AM05 predicts that HfSi5N8 [#6] has an average electron effective mass of 0.92 m_e.